First-principles data

According to r2SCAN, the Fe-Pt-Cu compound FePt12Cu3 in P4/mmm has a Fe-projected spin moment magnitude from a calculation with spin-orbit coupling of 3.54 μB and a total spin mag. moment incl. SO coupling of 4.61 μB per formula unit.

At the r2SCAN level, GdCmS3 in Pnma shows a Gd-projected spin moment magnitude from a calculation with spin-orbit coupling of 6.94 μB and a magnitude of the Cm spin magnetic moment with spin-orbit coupling of 6.53 μB.